DFT results

formula	space group	system	method	remark	result
monoclinic Sr$_{3}$Cu$_{3}$(PO$_{4}$)$_{4}$	C2/c	(100)-oriented surface, Cu-terminated, with O beneath and, on the other side, O-terminated, with Sr beneath	DFT-r2SCAN	-	averaged surface energy E$_{surf}$ 0.77 J/m^2; unoccupied surface-state depth (E$_{c}$ − E$_{ss}$) 0.48 eV; half the trace of the mean surface stress tensor (tensile positive) -0.2 N/m
cubic TiNbMnFe	F$\bar{4}$3m	-	DFT-r2SCAN	-	shortest Nb–Mn bond length 2.60 Å; shortest Ti–Fe bond length 2.60 Å; shortest Ti–Mn bond length 2.60 Å
Sc4SbTe2Se	P2/m	-	DFT-r2SCAN	-	real part of the dielectric function at 633 nm 3.4; imaginary dielectric function ε$_{2}$(633 nm) 7.2
hexagonal Ca$_{3}$(BO$_{3}$)As	P6$_{3}$/mmc	-	DFT-r2SCAN	-	ΔE$_{f}$ -2.63 eV per atom
pyrochlore yttrium hafnate	-	-	DFT-r2SCAN	-	ΔE$_{f}$ -3.83 eV per atom
Pb2FeSbO6	Fm-3m	-	DFT-HSE06	not the ground state	maximum local spin moment 4.233 μ_B
rhombohedral Sr$_{2}$FeRhO$_{6}$	R$\bar{3}$	-	r2SCAN+U	-	interband contribution to ε$_{2}$ at 3 eV 2.6; interband contribution to ε$_{2}$ at 5 eV 2.1
orthorhombic ordered CdS$_{0.25}$Te$_{0.75}$	Amm2	-	evGW0@r2SCAN	-	theoretical bandgap 1.14 eV
monoclinic SrAg$_{3}$In$_{9}$	C2/m	-	DFT-r2SCAN	-	ΔE$_{f}$ -0.14 eV per atom
NaAl(PO4)F	C2/c	-	DFT-r2SCAN	-	frequency of the highest polar LO mode 1173 1/cm
monoclinic BaGeAs$_{2}$O$_{8}$	C2/m	-1% (001) biaxial strain	G0W0+BSE	-	lowest direct exciton binding energy 0.752 eV; spectral position of the lowest-energy bright exciton 5.413 eV; refractive index at λ = 589 nm from the Bethe–Salpeter equation 1.801
SrSi2-type barium silicide	-	+1.2% (001) biaxial strain	DFT-r2SCAN	-	strain energy 2.300 meV per atom; average in-plane normal stress (+ tensile, − compressive) 1.183 GPa
K6InSn2	R-3m	-	DFT-r2SCAN	-	shortest In–Sn bond length 2.79 Å; shortest K–Sn bond length 3.62 Å; minimum K–K interatomic distance 3.74 Å
tetragonal MgIr$_{2}$O$_{6}$	P4$_{2}$/mnm	-	DFT-r2SCAN	-	Pugh's ratio B/G 2.29; longitudinal sound velocity 6.37 km s⁻¹; v$_{t}$ 3.35 km s⁻¹; average sound velocity 3.74 km s⁻¹; T$_{D}$ 508 K; minimum lattice thermal conductivity κ$_{min}$ 1.5 W/m-K
GeHfO4	Cmmm	-	DFT-PBEsol	-	ΔE$_{f}$ -2.62 eV per atom
rhombohedral Ba$_{4}$Pt$_{2}$Br	R$\bar{3}$m	-	r2SCAN+rVV10	-	shortest Ba–Pt bond length 3.11 Å; shortest Ba–Br bond length 3.48 Å